Simulation summary

| crystal | symmetry | case | functional | result |
|---|---|---|---|---|
| Zr4AlC3 | P63/mmc | - | r2SCAN | plasma energy ħω_p 3.09 eV; rms electron group velocity at E_F 5.47 ×10⁵ m/s; ρλ 28.5 ×10⁻¹⁶ Ω m²; ħω_p,min 1.66 eV; largest intraband plasma frequency 3.60 eV; ρλ product along the best axis 21.2 ×10⁻¹⁶ Ω m² |
| beryllium zinc telluride (BeZn₂Te₃) | No. 156 | at p = 1 GPa | HSE06 | lowest Γ-point phonon frequency excluding acoustic modes (imaginary reported as negative) 40.89 cm-1 |
| HfSn2Se6 | R-3 | +2.4% uniaxial strain along [11-20] | r2SCAN+D3(BJ) | lowest Γ-point phonon frequency excluding acoustic modes (imaginary reported as negative) 27.40 cm-1 |
| AgZnAl14 | Amm2 | - | r2SCAN | ε_2^inter(3 eV) 6.9; ε_2^inter(5 eV) 1.5 |
| hexagonal Ti₃Sn | - | indium dopant on a tin site, substitution level 1/6 | r2SCAN | unit-cell parameter a 5.890 angstrom; lattice parameter c 4.753 angstrom; ⟨d⟩ from the doped site to its 12 NNs 2.942 angstrom; ΔV/V (per-atom volumes) 0.129 % |
| C₁₀H₁₁Br₃N₄NiO | No. 2 | - | r2SCAN+rVV10 | 300 K effective density of valence-band states N_V 2.3e+20 per cm³; energy separation to the next valence band of the same spin 0.00 eV; depth of the opposite-spin valence-band top below the VBM 0.40 eV |
| CaScCr2O8 | I-4m2 | - | r2SCAN+U | calculated E_gap 0.0 eV |
| Ti3NbC2N2 | R3m | -3% uniaxial strain along [11-20] | r2SCAN | cell volume per atom 10 Å^3/atom |
| carborundum | No. 156 | phosphorus dopant on a silicon site, Wyckoff 1b, x = 1/3, y = 2/3, z = 0.6, at the chemical potential limit most favourable to the defect | r2SCAN with HSE06 band edges | energy of formation for net charge +1 with the electron chemical potential at the VBM -1.42 eV; energy of formation for net charge 0 with the electron chemical potential at the VBM 1.16 eV |
| magnesium rhodium arsenide (Mg₅Rh₆As) | No. 71 | - | r2SCAN | unscreened free-carrier plasma energy ħω_p 4.62 eV; minimum principal-axis bare plasma energy ħω_p,min 4.21 eV; lowest volume plasmon energy E_p 17.48 eV; quasi-static Q_LSPR (−ε_1/ε_2) at 633 nm 0.24; solar absorptance α_s (opaque) 40 %; VLT (10 nm film) 28 % |
| Cu2AlBS4 | I-4 | +1.6% biaxial strain in the (001) plane | PBEsol | lowest Γ-point phonon frequency excluding acoustic modes (imaginary reported as negative) 86.02 cm-1 |
| samarium copper sulfide (SmCuS₂) | No. 14 | - | r2SCAN | Pugh's ductility index (B/G) 1.91; longitudinal speed of sound 4.89 km/s; speed of sound (transverse waves) 2.72 km/s; average sound speed v_avg 3.02 km/s; T_Debye 335 K; theoretical minimum κ_L 0.80 W/mK |